With BLYP, we obtain for double perovskite Ba2EuSbO6 a net magnetic moment μ of 0.60 μB per atom.

With r²SCAN+rVV10, we obtain for UB4 in P4/mbm a net magnetic moment μ of 0.00 μB per atom.

Calculations on BaMnWO6 in No. 149 (+2% uniaxial strain along [11-20]) with HSE yield a net magnetic moment μ of 0.33 μB per atom.

With r²SCAN, we obtain for kappa-Co3AlC in No. 221 a net magnetic moment μ of 0.57 μB per atom.

With r²SCAN, we obtain for AgPd2O3 in No. 164 a net magnetic moment μ of 0.00 μB per atom.

Calculations on HfZrN in No. 156 with r²SCAN yield a net magnetic moment μ of 0.07 μB per atom.

Calculations on Ni3Pt6AuB in Cmcm with r²SCAN yield a net magnetic moment μ of 0.00 μB per atom.

Calculations on pyrochlore-type Am2Zr2O7 with r²SCAN yield a net magnetic moment μ of 1.09 μB per atom.

With optB86b-vdW+SOC, we obtain for CrAu3 in No. 221 a net magnetic moment μ of 1.11 μB per atom.

With r²SCAN+U, we obtain for Li2V18O39 in No. 12 a net magnetic moment μ of 0.24 μB per atom.

Calculations on GaN in No. 194 with r²SCAN yield a net magnetic moment μ of 0.00 μB per atom.

With HSE, we obtain for K3AsTeS3 in No. 62 a net magnetic moment μ of 0.00 μB per atom.

Calculations on CuFeS2 in No. 82 (+4.5% uniaxial strain along [001]) with GGA-PBEsol yield a net magnetic moment μ of 0.00 μB per atom.

Calculations on Ce4OS4Cl2 in No. 36 with r²SCAN yield a net magnetic moment μ of 0.36 μB per atom.

Calculations on Eu2H3Cl in No. 164 (+2.4% biaxial strain in the (0001) plane) with r²SCAN yield a net magnetic moment μ of 2.33 μB per atom.

With r²SCAN+U, we obtain for PbTe2O7 in P212121 a net magnetic moment μ of 0.00 μB per atom.

Calculations on SrRu2O6 in P63/mcm with r²SCAN yield a net magnetic moment μ of 0.00 μB per atom.

With HSE03, we obtain for Gd2CuO4 in I4/mmm a net magnetic moment μ of 1.99 μB per atom.

Calculations on CeEuNi2Sn4 in Amm2 with r²SCAN yield a net magnetic moment μ of 0.00 μB per atom.

With r²SCAN+rVV10, we obtain for YCrO3 in Pnma (-0.8% uniaxial strain along [100]) (remark: not the ground state) a net magnetic moment μ of 0.60 μB per atom.

Calculations on SmPdAl in No. 62 with r²SCAN (remark: 4f moments left out) yield a net magnetic moment μ of 0.00 μB per atom.

Calculations on Ti2WCo in No. 123 with r²SCAN yield a net magnetic moment μ of 0.00 μB per atom.

With r²SCAN, we obtain for VMnAl2 in No. 216 a net magnetic moment μ of 0.07 μB per atom.

Calculations on Ni2GaS3 in No. 9 with r²SCAN yield a net magnetic moment μ of 0.00 μB per atom.